Calculated properties

With DFT-r2SCAN, we obtain for MnFeSn4 (I422) a formation enthalpy of 0.07 eV/atom.
Calculations on Ni3RhAs8 (P2/m) with DFT-r2SCAN yield a mean imaginary part of the interband dielectric function from 800 to 2500 nm of 26.
With DFT-r2SCAN, we obtain for Sc5Ni4Ga (P4/mmm) a real part of the dielectric function at 633 nm of 1.8 and an imaginary dielectric function ε2(633 nm) of 10.
With DFT-PBEsol, we obtain for CaSr2Sb2 (P-3m1) (remark: doubtful) an εs of 18.1.
Calculations on Sr2ScAlS5 (Cmc21, orthorhombic) with DFT-r2SCAN yield a K/G of 1.74, a longitudinal wave velocity of 5.27 km/s, a transverse speed of sound of 3.01 km/s, an average elastic wave velocity vm of 3.34 km/s, a Debye temperature (ΘD) of 350 K and a lower limit of lattice thermal conductivity of 0.78 W/m-K.
Calculations on a bilayer with PdSe2 on top of WSeS with HSE06 with r2SCAN's spin-orbit shift yield a calculated band gap Eg of WSeS of 1.904 eV and a calculated band gap Eg of PdSe2 of 2.252 eV.
With HSE06 + SOC, we obtain for mobile electrons in Ba2ZrTiO6 (Fm-3m, cubic) a maximum PF/τ at 300 K of 23 ×10¹⁰ W/(m K² s), a maximum PF/τ at 600 K of 64 ×10¹⁰ W/(m K² s) and a maximum PF/τ at 900 K of 100 ×10¹⁰ W/(m K² s).
With r2SCAN+rVV10, we obtain for InTa2Te4 (Imm2) a CIELAB lightness L* of 69, an a* (CIELAB colour) of -1, a b* (CIELAB color) of 1 and a C*ab of 1.